crystal; space group; method; remark; result
B5C2; Pnma, orthorhombic; DFT (r2SCAN); -; total spin moment 0.00 μB/formula unit
MnKH3; Pm-3m, cubic; PW91; -; magnetic moment 0.00 μB per formula unit
RbCaSb; P4/nmm; r2SCAN+rVV10; -; net moment 0.00 μB/formula unit
Ca3CoRhO6; C2/c; r2SCAN+U; the magnetic order is undecided; net magnetisation 0.00 μB per formula unit
CdRhZr4; P4/mmm, tetragonal; DFT (r2SCAN); -; magnetic moment per formula unit 0.00 μB
NiFe3Si; R-3m, rhombohedral; DFT (r2SCAN); -; net magnetic moment 8.0 μB/formula unit
Ir4BaSi4; I4/m, tetragonal; BEEF-vdW; -; net moment per formula unit 0.00 μB
Ti2CaO4; Pmmn, orthorhombic; r2SCAN+U; -; total spin moment 0.00 μB per formula unit
Cu5NiCl12; C2/m; r2SCAN+U+rVV10; -; total spin moment 0.00 μB/formula unit
PdHo2RaO5; P4/mbm, tetragonal; DFT (r2SCAN); 4f moments left out; magnetic moment 0.00 μB/formula unit
NaCuCO3; Pnma; r2SCAN+rVV10; -; total spin moment 0.00 μB per formula unit
Zr5Sc7; Cm, monoclinic; DFT (r2SCAN); -; magnetic moment 0.77 μB/formula unit
HfTi2Mo2; R-3m; DFT-PBE; -; magnetic moment per formula unit 0.00 μB
Ni5Ca; P6/mmm, hexagonal; DFT (r2SCAN); -; net magnetic moment 2.59 μB per formula unit
LiPt2Be; Fm-3m; DFT (r2SCAN); -; magnetic moment per formula unit 0.00 μB
InSc3O6; Ibca, orthorhombic; DFT (r2SCAN); -; total spin moment per formula unit 0.00 μB
SbAsS3; Pnma, orthorhombic; r2SCAN+rVV10; -; total magnetic moment 0.00 μB per formula unit
C6H6Br2Cl2CuN4; P2_1/c, monoclinic; r2SCAN+rVV10; -; net magnetic moment 1.00 μB/formula unit
RbNbF3; Pm-3m; DFT (r2SCAN); -; net magnetic moment 0.00 μB/formula unit
Re2CoBa4O12; R-3m, rhombohedral; DFT (r2SCAN); -; total magnetic moment 3.00 μB/formula unit
Na2ZrN2; P-3m1; rev-vdW-DF2; -; total spin moment 0.00 μB/formula unit
NiMn2Cs3O6; P1, triclinic; PBE+U; another spin order may be lower; magnetic moment 3.0 μB/formula unit
Cs2RbYH5F; I4mm; DFT (r2SCAN); -; net moment 0.00 μB/formula unit
V2Ho2O7; Fd-3m, cubic; DFT (r2SCAN); 4f moments left out; magnetic moment 2.00 μB/formula unit